r2SCAN+U predicts that NiU3O10 [P-1] has a S_vib(50 K) of 24 J/(mol K), a S_vib(100 K) of 87 J/(mol K), a S_vib(200 K) of 214 J/(mol K), a S_vib(298 K) of 316 J/(mol K), a S_vib(600 K) of 531 J/(mol K) and a S_vib(1000 K) of 701 J/(mol K).
r²SCAN gives La₆MgZn₂ [Immm, orthorhombic] a convex hull distance ΔE_hull of 62 meV per atom, an atomization energy per atom of 3.27 eV atom⁻¹, a DOS at EF of 1.28 per eV per atom, a bare electronic specific heat coefficient γ of 27.09 mJ/(mol K²) and a ρ_calc of 5.73 g/cm^3.